DFT results

The (001) surface of CaMgGe (space group Pnma) (ending in Ca over Ge) was studied in r2SCAN meta-GGA, where its outer atoms move out from slab middle (Ca) equals -0.04 Å.
monoclinic BiSc3S6 (space group P2_1/m) was studied in r2SCAN+rVV10, where its volume equals 20.8 Å³/atom.
Within r2SCAN+rVV10, KZnAs (space group P63/mmc) (at 600 K) is found to have a lattice thermal conductivity of 2.0 W/(m K), an isotopically pure lattice thermal conductivity of 2.0 W/(m K), a lattice thermal conductivity in 100 nm grains of 1.6 W/(m K), a lattice thermal diffusivity of 1.2 mm²/s, an isochoric heat capacity of 1.59 MJ/(m³ K) and a heat capacity weighted anharmonic linewidth percent of frequency of 5.1.
rhombohedral Na2SrHgBr6 (space group R3) was studied in r2SCAN+rVV10 shifted to the HSE06 gap, where its onset of direct absorption at 1 per μm equals 3.63 eV, its calculated onset above band gap equals 0.15 eV, its onset of direct absorption at 10 per μm equals 3.86 eV, its direct absorption at 589 nm equals 0.00 per μm and its efficiency of an ideal solar cell 0.5 μm thick by direct absorption equals 0.8 %.
Within r2SCAN meta-GGA, CoZn15 (space group P-6m2) is found to have a plasma frequency of 5.78 eV, a rms Fermi velocity of 8.61 ×10⁵ m/s, a resistivity times mean free path of 14.7 ×10⁻¹⁶ Ω m², a lowest plasma frequency of 5.76 eV, a highest plasma frequency of 5.81 eV and a resistivity times mean free path along best axis of 14.6 ×10⁻¹⁶ Ω m².
Within r2SCAN meta-GGA, tetragonal RhPd9Pt2 (space group P4/mmm) is found to have a resistivity times mean free path along worst axis of 7.47 ×10⁻¹⁶ Ω m² and a spin polarisation of current of 14 %.
Within r2SCAN+D3(BJ)-ATM, monoclinic ordered Na0.5Rb0.5BiS2 (space group C2) (remark: doubtful: it includes the strain energy of another functional's geometry) is found to have a formation energy of -0.88 eV/atom.
Within r2SCAN meta-GGA, orthorhombic Ti8FeGa2 (space group Immm) is found to have an electrons per atom (filled shells, Ga 4p) of 2.8 and a band centre from the Fermi level (filled shells, Ga 4p) of -2.50 eV.
orthorhombic ordered YGa1.5Al1.5 (space group Pmmm) was studied in r2SCAN meta-GGA, where its unscreened plasma energy of free electrons equals 6.17 eV, its least unscreened plasma energy over polarisations equals 6.05 eV, its lowest plasmon equals 14.62 eV, its plasmonic quality −ε1/ε2 at 633 nm equals 0.01, its sunlight absorbed by an opaque piece equals 34 % and its daylight through a 10 nm film equals 10 %.
orthorhombic ordered Mg0.2Zn0.8O (space group Cmc2_1) was studied in r2SCAN meta-GGA, where its shear modulus equals 44 GPa and its Young's modulus equals 119 GPa.
Within r2SCAN meta-GGA, tetragonal MnAg3 (space group I4/mmm) is found to have a volume of 16.9 Å³/atom.
FeNi2S4 (space group C2/m) was studied in DFT (PBEsol) (remark: doubtful: it relaxed to a cell whose proportions differ from the given one's by over 8%), where its lowest optical phonon at the zone centre (negative if imaginary) equals 78.55 cm⁻¹.